DFT results

We ran r2SCAN+rVV10 on SnBa2CsS4Cl (I4/mcm) and found that its Pugh's ductility index (B/G) is 1.61, its longitudinal sound velocity is 3.89 km s⁻¹, its v_t is 2.27 km s⁻¹, its v_m is 2.52 km s⁻¹, its T_Debye is 241 K and its theoretical minimum κ_L is 0.49 W/(m·K).

We ran r2SCAN+U on Fe2K2Rb4O5 (C2/m) and found that its Pugh's ductility index (B/G) is 2.65, its longitudinal sound velocity is 3.87 km s⁻¹, its v_t is 1.94 km s⁻¹, its v_m is 2.17 km s⁻¹, its T_Debye is 233 K and its theoretical minimum κ_L is 0.56 W/(m·K).

We ran r2SCAN+rVV10 on InCs4Br5 (I4) and found that its Pugh's ductility index (B/G) is 2.43, its longitudinal sound velocity is 2.19 km s⁻¹, its v_t is 1.13 km s⁻¹, its v_m is 1.26 km s⁻¹, its T_Debye is 107 K and its theoretical minimum κ_L is 0.20 W/(m·K).

We ran DFT (r2SCAN) on SnGaPd6Ba2 (C2/m) (remark: metallic, and in good metals electrons carry most of the heat) and found that its Pugh's ductility index (B/G) is 2.80, its longitudinal sound velocity is 3.68 km s⁻¹, its v_t is 1.81 km s⁻¹, its v_m is 2.03 km s⁻¹, its T_Debye is 213 K and its theoretical minimum κ_L is 0.50 W/(m·K).

We ran DFT (r2SCAN) on BiCu3Se4 (Pmn21) (remark: metallic, and in good metals electrons carry most of the heat) and found that its Pugh's ductility index (B/G) is 4.37, its longitudinal sound velocity is 3.60 km s⁻¹, its v_t is 1.51 km s⁻¹, its v_m is 1.71 km s⁻¹, its T_Debye is 178 K and its theoretical minimum κ_L is 0.45 W/(m·K).

When Al17La2 (R-3m) is calculated with DFT (r2SCAN) (remark: metallic, and in good metals electrons carry most of the heat), the Pugh's ductility index (B/G) is 2.60, the longitudinal sound velocity is 5.91 km s⁻¹, the v_t is 2.98 km s⁻¹, the v_m is 3.34 km s⁻¹, the T_Debye is 377 K and the theoretical minimum κ_L is 0.95 W/(m·K).

We ran r2SCAN+rVV10 on Ag2SiSe3 (Cmc21) and found that its Pugh's ductility index (B/G) is 3.86, its longitudinal sound velocity is 3.39 km s⁻¹, its v_t is 1.49 km s⁻¹, its v_m is 1.68 km s⁻¹, its T_Debye is 173 K and its theoretical minimum κ_L is 0.42 W/(m·K).

We ran DFT (r2SCAN) on Ga3Ag7 (C2/m) (remark: metallic, and in good metals electrons carry most of the heat) and found that its Pugh's ductility index (B/G) is 4.53, its longitudinal sound velocity is 3.60 km s⁻¹, its v_t is 1.49 km s⁻¹, its v_m is 1.68 km s⁻¹, its T_Debye is 195 K and its theoretical minimum κ_L is 0.56 W/(m·K).

When Bi2Ba3O (Cmcm) is calculated with r2SCAN+rVV10 (remark: metallic, and in good metals electrons carry most of the heat), the Pugh's ductility index (B/G) is 1.76, the longitudinal sound velocity is 2.95 km s⁻¹, the v_t is 1.68 km s⁻¹, the v_m is 1.86 km s⁻¹, the T_Debye is 169 K and the theoretical minimum κ_L is 0.33 W/(m·K).

We ran r2SCAN+rVV10 on La8Sb3As3 (C2) (remark: metallic, and in good metals electrons carry most of the heat) and found that its Pugh's ductility index (B/G) is 1.94, its longitudinal sound velocity is 3.88 km s⁻¹, its v_t is 2.14 km s⁻¹, its v_m is 2.39 km s⁻¹, its T_Debye is 229 K and its theoretical minimum κ_L is 0.47 W/(m·K).

We ran DFT (r2SCAN) on Ir2RuLa4 (C2/m) (remark: metallic, and in good metals electrons carry most of the heat) and found that its Pugh's ductility index (B/G) is 3.40, its longitudinal sound velocity is 3.10 km s⁻¹, its v_t is 1.43 km s⁻¹, its v_m is 1.61 km s⁻¹, its T_Debye is 162 K and its theoretical minimum κ_L is 0.38 W/(m·K).

When Nb2VMo2 (R-3m) is calculated with DFT (r2SCAN) (remark: metallic, and in good metals electrons carry most of the heat), the Pugh's ductility index (B/G) is 2.97, the longitudinal sound velocity is 5.90 km s⁻¹, the v_t is 2.84 km s⁻¹, the v_m is 3.20 km s⁻¹, the T_Debye is 378 K and the theoretical minimum κ_L is 1.0 W/(m·K).

When NbLi8O6 (P-1) is calculated with DFT (r2SCAN), the Pugh's ductility index (B/G) is 1.56, the longitudinal sound velocity is 7.88 km s⁻¹, the v_t is 4.63 km s⁻¹, the v_m is 5.13 km s⁻¹, the T_Debye is 744 K and the theoretical minimum κ_L is 2.3 W/(m·K).

When WTmC2 (Pnma) is calculated with DFT (r2SCAN) (remark: metallic, and in good metals electrons carry most of the heat), the Pugh's ductility index (B/G) is 1.74, the longitudinal sound velocity is 5.66 km s⁻¹, the v_t is 3.23 km s⁻¹, the v_m is 3.59 km s⁻¹, the T_Debye is 459 K and the theoretical minimum κ_L is 1.2 W/(m·K).

When Co5TiSc2B2 (P4/mbm) is calculated with DFT (r2SCAN) (remark: metallic, and in good metals electrons carry most of the heat), the Pugh's ductility index (B/G) is 1.45, the longitudinal sound velocity is 7.19 km s⁻¹, the v_t is 4.31 km s⁻¹, the v_m is 4.77 km s⁻¹, the T_Debye is 631 K and the theoretical minimum κ_L is 1.7 W/(m·K).

When Au7P10I (P-62m) is calculated with DFT (r2SCAN), the Pugh's ductility index (B/G) is 2.19, the longitudinal sound velocity is 4.23 km s⁻¹, the v_t is 2.25 km s⁻¹, the v_m is 2.52 km s⁻¹, the T_Debye is 272 K and the theoretical minimum κ_L is 0.64 W/(m·K).